Calculations on (NH4)2PdCl6 (space group P21/c, #14) with r2SCAN+rVV10 yield a nearest neighbours (N–H) of 1.03 Å, a nearest neighbours (H–Cl) of 2.31 Å and a nearest neighbours (Pd–Cl) of 2.33 Å.
With HSE06, we obtain for NiF4 (space group C2/m, #12) a calculated band gap of 5.29 eV.
Calculations on LaCuO3(10-14) (space group R-3c, #167) (top layer O, then LaCuO, from the bulk band edges) with HSE06 yield a surface electron affinity of 5.02 eV.
Calculations on Cd31SnSe24S8 (space group Cm, #8) with HSEsol yield a formation energy of -0.70 eV per atom.
With PBEsol, we obtain for BaSrCaF6 (space group Imm2) (remark: without LO-TO splitting) a highest zone-center phonon frequency of 344 cm⁻¹.
Calculations on YZrIn4 (space group F-43m, #216) with PET-MAD-S 1.6 (machine-learned potential) yield a formation energy of -0.30 eV per atom.
Calculations on BiFeO3 (space group Pm, #6) with r2SCAN+U yield a mean Bader charge (Bi) of 1.94 e, a mean Bader charge (Fe) of 1.86 e and a mean Bader charge (O) of -1.27 e.
Calculations on BaGaPO (space group P3m1) with r2SCAN yield a mean Bader basin volume (Ba) of 25.9 Å³, a mean Bader basin volume (Ga) of 14.5 Å³, a mean Bader basin volume (P) of 30.8 Å³ and a mean Bader basin volume (O) of 15.9 Å³.
Calculations on Sc2ZrN3 (space group Immm) with r2SCAN yield a root mean square Fermi speed of 0.86 ×10⁶ m/s, a coupling weighted logarithmic mean phonon energy of 45 meV, a coupling weighted root mean square phonon energy of 51 meV, a lambda times mean square phonon energy of 890 meV², a phonon energy below which half of lambda lies of 56 meV and a highest phonon energy of 76 meV.
With r2SCAN+rVV10, we obtain for CdZnHf2N4 (space group R3m) a calculated band gap of 0.61 eV.
With PBEsol, we obtain for CaLa2SbN (space group P4/mmm, #123) an elastic constant C33 of 125.5 GPa, an elastic constant C44 of 45.78 GPa, a Drude plasma energy (mean over directions) of 4.340 eV, a Drude plasma energy (in the basal plane) of 4.290 eV, a Drude plasma energy (along c) of 4.439 eV and a resistivity times mean free path, ρλ (mean over directions) of 14.23 10⁻¹⁶ Ω m².
With PET-OMat-S (machine-learned potential), we obtain for GaB2 (space group P6/mmm, #191) (remark: without LO-TO splitting) a highest zone-center phonon frequency of 795 cm⁻¹.